First-principles data

At the PBEsol+DMFT level, Zr(Hf) in Hf2FeIr (Fm-3m) (1 in 16) shows a max. long-lived d moment (PM state) of 1.082 μ_B and an instantaneous d-shell moment (maximum over sites) of 1.921 μ_B.
At the HSE06 level, H(i) in Cs3Y(PO4)2 (P2_1) shows an E(−1/+1) - E_VBM of 4.30 eV and an E_CBM - E(−1/+1) of 1.96 eV.